First-principles data

[SevenNet-l3i5 (machine-learned potential)] Ni5Ge in No. 2: volume = 11 A^3/atom
[r²SCAN] Ti4Mg2CN in No. 164: 450 nm reflectance = 41 %, 550 nm reflectance = 43 %, 633 nm reflectance = 49 %, 650 nm reflectance = 49 %
[r2SCAN+rVV10] C4H6N4O in No. 14: second-order elastic constant C11 = 35.1 GPa, second-order elastic constant C12 = 15.2 GPa, second-order elastic constant C13 = 16.6 GPa, second-order elastic constant C22 = 24.7 GPa, second-order elastic constant C23 = 16.9 GPa, second-order elastic constant C33 = 45.4 GPa
[GGA-PBEsol] Be2LiNaAs2 (11-20) in No. 164, 9.5 Å slab: surface electron affinity χ = 3.3 eV
[r²SCAN] ScAu2In in P4/mmm: D_calc = 11.64 g/cm3, signed distance to the hull of all other phases (positive above) = 85 meV atom⁻¹, cohesive energy Ec = 3.94 eV atom⁻¹, Fermi-level density of states = 0.38 per eV per atom
[HSE] sinoite (disilicon dinitride oxide), Mo_Si: ZPL of the conduction-band-to-defect transition (initial charge state +1) = 4.26 eV, lattice relaxation energy for electron capture by the +1 charge state = 0.93 eV, average phonon energy ⟨ħω⟩ for electron trapping at a defect of charge +1 = 109 meV, HR factor S, lower limit (e⁻ capture, charge state +1) = 8.5, classical barrier for nonradiative electron capture in the +1 charge state = 2.98 eV, peak emission energy Eem for electron capture at charge +1 (if radiative) = 3.33 eV
[r²SCAN] InSr2Ge2 in No. 127: wavelength of the dip in R(λ) = 400 nm, reflectance at the local minimum of the reflection spectrum = 41 %
[r2SCAN+rVV10 with HSE06 band edges] In2Te2Se in No. 9, N_Te, Wyck. 4a, frac. coords. 0.15 0.28 0.9 (remark: further charges may be stable): N_unpaired (q = 0) = 1, N_unpaired (q = -1) = 0.00
[r2SCAN+rVV10] Y2LaCs3S6 in No. 12: CBM effective mass = 0.53 m0
[HSE] Tl2NiSnO6 in C2: size of the largest magnetic moment inside any nickel atomic sphere = 1.71 μ_B
[r2SCAN+rVV10] BaTeS3 in No. 62: √⟨u_a²⟩ of S at 298 K = 0.137 Å, rms displacement of S along the b axis at 298 K = 0.137 Å, u_rms of S along c at 298 K = 0.129 Å
[r2SCAN+rVV10] BaSb2S4 in Cc: effective electron mass in the b direction = 0.75 m0, electron effective mass at 12° from the normal to the bc plane = 0.89 m0, me* at 12° from c = 1.2 m0
[r²SCAN] AgSrGe2 (001) in No. 62: workfunction = 3.5 eV
[r²SCAN] Co2Zr2Sc3 (100) in No. 12, terminated by a half layer of Sc over Sc and Zr: surface energy γ = 1.4 J/m^2
[GGA-PBEsol] HgMg3S4 in No. 215: CBM effective mass = 0.20 m0
[r²SCAN] MnSiO3 in P21/c, Si 2p core level, reference: silicon, in space group 227: EB measured from E_VBM = 101.77 eV, shift in binding energy = 2.98 eV, initial-state core-level shift = 0.84 eV, final-state relaxation component of ΔBE = 2.14 eV
[optB88-vdW] FeCr2S4 (iron thiochromite) in No. 12: calculated band gap Eg = 0.0 eV
[r2SCAN shifted to the HSE06 gap] KSb4O6I in No. 191: n⊥c (λ = 589 nm) = 2.18, refractive index at 589 nm for light polarized along c = 1.98
[r²SCAN] PbGe2Si5 in No. 25 (remark: without LO-TO splitting): ω_max(Γ) = 462 cm-1
[r2SCAN+rVV10] HgBi2Se4 (0001) in No. 166: surface ionization potential (IP) = 5.9 eV
[r²SCAN] ZnMgO2 in No. 33: r²SCAN bandgap excluding SOC = 2.72 eV; vs experiment: Mg0.5Zn0.5O (alloy): band gap = 4.5 eV (film)
[r²SCAN] Al2In2Sc3N7 in No. 166, Zn_In, dopant: Zn, 16.7% (remark: doubtful): highest spin moment of any atom = 0.060 μ_B
[r2SCAN+SOC] Ga3PNSb in No. 8: calculated band gap Eg = 0.0 eV
[GGA-PBEsol] Ag2Mg3Sr in No. 191, N_i[0], 36-atom host supercell: N(E) within ~0.4 eV of EF = 0.471 states/eV per atom
[r²SCAN] BiSn3Pd12 in No. 123: ε′(633 nm) = -9.5, Im(ε) at 633 nm = 34
[r2SCAN+rVV10 with HSE06 band edges] CsLiHgTe2 in I-4m2, Fe on Li's site (remark: further charges may be stable): ε(2+/+) − Ev = 0.48 eV, Ec − ε(2+/+) = 1.02 eV, ε(+/0) − Ev = 1.31 eV, Ec − ε(+/0) = 0.19 eV
[r²SCAN] CsCl-type HgLa in No. 221: highest phonon frequency ω_max = 109 cm-1, mean vibrational frequency = 63 cm-1, θD (from mean phonon frequency) = 121 K, widest phononic band gap = 0 cm-1, zero-point vibrational energy = 11.7 meV atom⁻¹, heat capacity per unit mass at constant volume and 298 K = 0.146 J g⁻¹ K⁻¹
[r2SCAN+D3(BJ)-ATM+SOC] Ta2GeSi3 in No. 129, lattice parameters set to W2GeSi3 values: calculated band gap Eg = 0.0 eV; vs experiment: unstrained TaGe0.5Si1.5 (alloy): band gap = 0 eV (metallic, no gap)
[r²SCAN] Sc3C4 in No. 128: highest phonon frequency ω_max = 1721 cm-1, mean vibrational frequency = 442 cm-1, θD (from mean phonon frequency) = 848 K, widest phononic band gap = 533 cm-1, zero-point vibrational energy = 82.3 meV atom⁻¹, heat capacity per unit mass at constant volume and 298 K = 0.685 J g⁻¹ K⁻¹
[r2SCAN+rVV10] Mo3BaTe3 in No. 176: dω_max/dP = 1.5 cm-1/GPa, mode Grüneisen parameter of the highest-frequency phonon = 0.29, lowest mode Grüneisen parameter γi, excluding modes below 50 cm-1 = 0.29, bulk modulus = 52 GPa
[r²SCAN] Mn2LaSi in No. 160: paramagnetic Curie–Weiss temperature = -2290 K
[LDA (VWN)] NiPd2Ta in No. 123: N(E) within ~0.2 eV of EF = 1.708 states/eV per atom, average band velocity magnitude at EF = 1.838 10⁵ m/s, highest spin moment of any atom = 0.000 μ_B